Computed values

r2SCAN predicts that La₂Pd₅Ag (I4/mmm) has an energy width ΔE of the hyperbolic window of 0.00 eV and an absorptive part ε2 of the interband dielectric function averaged from 800 to 2500 nm of 6.4.
r2SCAN predicts that BiPt₂O₄ (I4₁/a) has an energy width ΔE of the hyperbolic window of 0.90 eV and an absorptive part ε2 of the interband dielectric function averaged from 800 to 2500 nm of 9.9.
r2SCAN gives Sc₅PtGa₄ (P4/mmm) an energy width ΔE of the hyperbolic window of 0.00 eV and an absorptive part ε2 of the interband dielectric function averaged from 800 to 2500 nm of 37.
r2SCAN predicts that NbPtAuZn (P4mm) has an energy width ΔE of the hyperbolic window of 0.00 eV and an absorptive part ε2 of the interband dielectric function averaged from 800 to 2500 nm of 38.
r2SCAN predicts that Y₃Ga₈Al₃ (Immm) has an energy width ΔE of the hyperbolic window of 0.00 eV and an absorptive part ε2 of the interband dielectric function averaged from 800 to 2500 nm of 65.
r2SCAN predicts that La2Fe2Al (P4/mbm) has an energy width ΔE of the hyperbolic window of 0.00 eV and an absorptive part ε2 of the interband dielectric function averaged from 800 to 2500 nm of 43.
r2SCAN gives BaMg2Pd3 (P6/mmm) an energy width ΔE of the hyperbolic window of 0.00 eV and an absorptive part ε2 of the interband dielectric function averaged from 800 to 2500 nm of 25.
r2SCAN predicts that CaSc₂Pd₄Ga (R3̄m) has an energy width ΔE of the hyperbolic window of 0.00 eV and an absorptive part ε2 of the interband dielectric function averaged from 800 to 2500 nm of 34.
r2SCAN predicts that Cu₂Zn₇Ga₂ (C2/m) has an energy width ΔE of the hyperbolic window of 0.00 eV and an absorptive part ε2 of the interband dielectric function averaged from 800 to 2500 nm of 79.
r2SCAN predicts that BaNi₃Si₂ (P6₃/mmc) has an energy width ΔE of the hyperbolic window of 0.00 eV and an absorptive part ε2 of the interband dielectric function averaged from 800 to 2500 nm of 20.
r2SCAN gives Ir2AuZn4 (Cmmm) an energy width ΔE of the hyperbolic window of 0.00 eV and an absorptive part ε2 of the interband dielectric function averaged from 800 to 2500 nm of 31.
r2SCAN predicts that NiCuZn₅ (P4/mmm) has an energy width ΔE of the hyperbolic window of 0.00 eV and an absorptive part ε2 of the interband dielectric function averaged from 800 to 2500 nm of 25.
r2SCAN gives YRh4Al8 (I4/mmm) an energy width ΔE of the hyperbolic window of 0.00 eV and an absorptive part ε2 of the interband dielectric function averaged from 800 to 2500 nm of 49.
r2SCAN predicts that Y2RuCu3Ga4 (P-4m2) has an energy width ΔE of the hyperbolic window of 0.00 eV and an absorptive part ε2 of the interband dielectric function averaged from 800 to 2500 nm of 48.
r2SCAN gives Mg₄Ag₂Zn₂Ga (P1̄) an energy width ΔE of the hyperbolic window of 0.00 eV and an absorptive part ε2 of the interband dielectric function averaged from 800 to 2500 nm of 67.
r2SCAN predicts that YPd₃AuB (P6/mmm) has an energy width ΔE of the hyperbolic window of 0.00 eV and an absorptive part ε2 of the interband dielectric function averaged from 800 to 2500 nm of 35.
r2SCAN gives Ca5Ga4Al (P4/mmm) an energy width ΔE of the hyperbolic window of 0.00 eV and an absorptive part ε2 of the interband dielectric function averaged from 800 to 2500 nm of 12.
r2SCAN predicts that NiGaAl (Pnma) has an energy width ΔE of the hyperbolic window of 0.00 eV and an absorptive part ε2 of the interband dielectric function averaged from 800 to 2500 nm of 25.
r2SCAN gives CaHf₄Pd₅ (P4/mmm) an energy width ΔE of the hyperbolic window of 0.00 eV and an absorptive part ε2 of the interband dielectric function averaged from 800 to 2500 nm of 36.
r²SCAN+rVV10 predicts that Y₄SbSe₃ (Cmmm) has an energy width ΔE of the hyperbolic window of 0.00 eV and an absorptive part ε2 of the interband dielectric function averaged from 800 to 2500 nm of 16.
r²SCAN+rVV10 predicts that TlBi₂ (P6/mmm) has an energy width ΔE of the hyperbolic window of 0.00 eV and an absorptive part ε2 of the interband dielectric function averaged from 800 to 2500 nm of 35.
r2SCAN predicts that YPd₃Al₂ (P6₃/mmc) has an energy width ΔE of the hyperbolic window of 0.00 eV and an absorptive part ε2 of the interband dielectric function averaged from 800 to 2500 nm of 34.
r2SCAN predicts that CaSc₂Pt₂ (I4/mmm) has an energy width ΔE of the hyperbolic window of 0.00 eV and an absorptive part ε2 of the interband dielectric function averaged from 800 to 2500 nm of 25.
r2SCAN gives Cu₄In₃Sn (Pmm2) an energy width ΔE of the hyperbolic window of 0.00 eV and an absorptive part ε2 of the interband dielectric function averaged from 800 to 2500 nm of 47.
r2SCAN predicts that CaAgIn₅ (P4/mmm) has an energy width ΔE of the hyperbolic window of 0.00 eV and an absorptive part ε2 of the interband dielectric function averaged from 800 to 2500 nm of 46.
r2SCAN predicts that NbNi₁₅Ge₄ (P4/mmm) has an energy width ΔE of the hyperbolic window of 0.00 eV and an absorptive part ε2 of the interband dielectric function averaged from 800 to 2500 nm of 56.
r2SCAN gives La₂AgAu₃Sn₄ (P4̄m2) an energy width ΔE of the hyperbolic window of 0.00 eV and an absorptive part ε2 of the interband dielectric function averaged from 800 to 2500 nm of 26.
r2SCAN gives Ca6Mg5Al (Immm) an energy width ΔE of the hyperbolic window of 0.00 eV and an absorptive part ε2 of the interband dielectric function averaged from 800 to 2500 nm of 13.
r2SCAN gives YPtZnAl₂ (I4mm) an energy width ΔE of the hyperbolic window of 0.00 eV and an absorptive part ε2 of the interband dielectric function averaged from 800 to 2500 nm of 38.
r2SCAN predicts that Sc4MgAg5 (P4/mmm) has an energy width ΔE of the hyperbolic window of 0.00 eV and an absorptive part ε2 of the interband dielectric function averaged from 800 to 2500 nm of 20.
r²SCAN+rVV10 predicts that La₅AuS₄ (C2/m) has an energy width ΔE of the hyperbolic window of 0.00 eV and an absorptive part ε2 of the interband dielectric function averaged from 800 to 2500 nm of 29.
r²SCAN+rVV10 gives Bi₅Se₅S₂ (C2/m) an energy width ΔE of the hyperbolic window of 0.16 eV and an absorptive part ε2 of the interband dielectric function averaged from 800 to 2500 nm of 7.9.